HSE06 gives LiMnAlH6 (P2_1/c, monoclinic) a theoretical smallest direct band-gap energy Eg,dir of 2.72 eV. r²SCAN predicts that ordered Sr0.8Ba0.2S (I4/mmm, tetragonal) has a lowest zone-centre optic mode frequency (negative when imaginary) of 48.09 cm-1, an average ε∞ of 4.298, an orientationally averaged refractive index in the long-wavelength limit of 2.073 and a linear birefringence (e-ray index minus o-ray index) of -0.002. r²SCAN gives a Ga_{Sn} center (site 2 of 3) in ordered Sn0.3Ge0.4Si0.3 (Imm2, orthorhombic) (1 out of 9) a ΔE_sub of -0.08 eV. r²SCAN+rVV10 predicts that PdNpCl6 (C2/m) has a nearest-neighbour Pd–Cl distance of 2.34 Å and a nearest-neighbour Np–Cl distance of 2.51 Å. r²SCAN+rVV10 predicts that P (P2/m) has an avg. Bader vol. (P) of 20.2 Å³. r²SCAN+rVV10 predicts that glassy C41Si59 (density 2.500 g/cm³) (remark: a learned potential made the glass) has a harmonic heat capacity at 100 K of 0.202 kJ/(kg K), a harmonic heat capacity at 150 K of 0.380 kJ/(kg K), a harmonic heat capacity at 200 K of 0.536 kJ/(kg K), a harmonic heat capacity at 250 K of 0.662 kJ/(kg K), a harmonic heat capacity at 300 K of 0.760 kJ/(kg K) and a harmonic heat capacity at 400 K of 0.894 kJ/(kg K). r²SCAN predicts that LaCeO2Te (I4mm, tetragonal) has a lanthanum 5d occupation number per atom of 1.4, a centre of gravity of the occupied La 5d states with respect to the top of the valence band of -4.64 eV, a lanthanum 4f occupation number per atom of 0.2, a centre of gravity of the occupied La 4f states with respect to the top of the valence band of -3.88 eV, a cerium 5d occupation number per atom of 1.3 and a centre of gravity of the occupied Ce 5d states with respect to the top of the valence band of -4.67 eV. HSE06 predicts that SrUBr6 (C2/c, monoclinic) has a theoretical smallest direct band-gap energy Eg,dir of 3.08 eV. RS-DDH predicts that an Au_{Mg} center in MgC2 (P4_2/mnm, tetragonal) (12.5% Au doping) has a theoretical gap between the highest occupied and lowest unoccupied levels of 1.758 eV, a cell spin magnetic moment of 0.997 Bohr magnetons and a largest atomic spin magnetic moment of 0.466 Bohr magnetons. PBEsol predicts that PdPtNi2GeSi (P4mm, tetragonal) (ε_[110] = -2.4%, uniaxial) (remark: without LO-TO splitting) has a highest phonon wavenumber at q = 0 (without LO–TO splitting) of 418 cm-1. r²SCAN predicts that LiBeN2H5F4 (Pna2_1, orthorhombic) has a K0 of 37 GPa. r²SCAN gives TiNb3 (Fm-3m, cubic) a Ti 3d contribution to N(EF) in states per eV per Ti atom of 1.43 and a Nb 4d contribution to N(EF) in states per eV per Nb atom of 1.18. r²SCAN gives ZrZnAl2 (P4/mmm, tetragonal) an Im ε_inter at ħω = 0.5 eV of 5.9, an Im ε_inter at ħω = 0.75 eV of 11, an Im ε_inter at ħω = 1 eV of 11, an Im ε_inter at ħω = 1.25 eV of 12, an Im ε_inter at ħω = 1.5 eV of 14 and an Im ε_inter at ħω = 2 eV of 18. r²SCAN gives YCoGa4 (Pmma, orthorhombic) a DOS at EF of 0.26 per eV per atom. r²SCAN predicts that NbCo2Ru (P4/mmm, tetragonal) has an unscreened Drude ħω_p of 5.41 eV, a lowest principal unscreened plasma frequency of 4.85 eV, a ħω of the lowest plasmon of 9.59 eV, a solar absorptance αs (opaque) of 36 %, a visible light transmittance of a 10 nm film of 12 % and a width of the hyperbolic region of 0.00 eV. r²SCAN+rVV10 with HSE06 band edges predicts that a S_{i} center in ordered CdSe0.25S0.75 (Pmn2_1, orthorhombic) has a (2+/+) charge transition level above the VBM of 0.23 eV, a (2+/+) charge transition level below the CBM of 1.82 eV, a (+/0) charge transition level above the VBM of 0.52 eV and a (+/0) charge transition level below the CBM of 1.52 eV. r²SCAN+rVV10 predicts that Tl2PdSe2(100) (Pbam, orthorhombic) (terminated by Se over Tl) has a work function of 4.29 eV. r²SCAN+rVV10 predicts that Ba2Ca2BiAsO (I4mm, tetragonal) (at T = 600 K) has a phonon frequency below which 50% of the heat is carried for a grain size of 100 nm of 47 cm-1 and a phonon frequency below which 90% of the heat is carried for a grain size of 100 nm of 206 cm-1. r²SCAN+rVV10 predicts that Hf5Te4(110) (I4/m, tetragonal) (film thickness 7.5 Å) has a D(E) averaged from about 0.2 eV below to about 0.2 eV above EF of 0.298 states/eV per atom. r²SCAN+rVV10 predicts that Ta2Sb2S7 (Imm2) (at 300 K) has a lattice thermal conductivity along the a axis within a single 100 nm grain of 4.2 W m-1 K-1, a lattice contribution to the thermal conductivity along b within one grain of size 100 nm of 1.2 W m-1 K-1 and an intragranular κ_lat along the c axis (grain size 100 nm) of 0.41 W m-1 K-1. r²SCAN gives Ba2CuO4 (I4/mmm, tetragonal) an average volume per atom of 14.8 Å³ per atom. rev-vdW-DF2 predicts that CuNi3O4 (Fmmm, orthorhombic) has a D(E) averaged from about 0.4 eV below to about 0.4 eV above EF of 0.502 states/eV per atom. r²SCAN gives LaY12In3 (P4/mmm, tetragonal) an indium 5s occupation number per atom of 1.2, an EF-referenced center of mass of the occupied In 5s partial DOS of -5.64 eV, an indium 5p occupation number per atom of 2.6 and an EF-referenced center of mass of the occupied In 5p partial DOS of -1.66 eV. r²SCAN gives La7PN5 (Cmcm, orthorhombic) a stiffness coefficient c44 of 44.1 GPa, a stiffness coefficient c55 of 52.8 GPa and a stiffness coefficient c66 of 54.2 GPa. r²SCAN gives ThCr2Si2-type BaRu2As2 (I4/mmm) a plasma frequency ωp of 2.97 eV, a Fermi velocity vF (rms) of 4.62 ×10⁵ m/s, a product of electrical resistivity ρ and carrier mean free path λ of 27.0 ×10⁻¹⁶ Ω m², a lowest free-carrier plasma energy of 2.30 eV, a maximum plasma energy ħω_p of 3.25 eV and an electrical resistivity times electron mean free path (ρ·λ) for transport along the best axis of 23.5 ×10⁻¹⁶ Ω m². r²SCAN+rVV10 gives NbTe2 (20-1) deposited on CaZn2As2 (0001) a smallest cross-interface atomic separation of 2.77 Å and an interface dipole of 0.41 eV. r²SCAN with HSE06 band edges predicts that a Li_{Sr} center in Sr2CoTaO6 (Fm-3m, cubic) (at the allowed chemical potentials that minimize its formation energy) (remark: further charges may be stable) has a defect formation energy E^f for a mid-gap Fermi level of 1.80 eV. r²SCAN+U+rVV10 gives TiCl2F (Immm, orthorhombic) a magnetic moment per atom of 0.00 μB per atom. r²SCAN gives LaPd3As2 (C2/m, monoclinic) a formation enthalpy of -0.93 eV/atom. PBEsol+SOC gives CrB-type ThCo a superconducting Tc (mu* = 0.10) of 0.52 K and a superconducting Tc (mu* = 0.16) of 0.00 K. r²SCAN predicts that MgHfPdAu (F-43m, cubic) has an Im ε_inter at ħω = 0.5 eV of 114, an Im ε_inter at ħω = 0.75 eV of 40, an Im ε_inter at ħω = 1 eV of 18, an Im ε_inter at ħω = 1.25 eV of 9.5, an Im ε_inter at ħω = 1.5 eV of 7.2 and an Im ε_inter at ħω = 2 eV of 5.8. r²SCAN predicts that NiCoAs2S2 (P2_1, monoclinic) has a DOS at EF of 0.21 per eV per atom.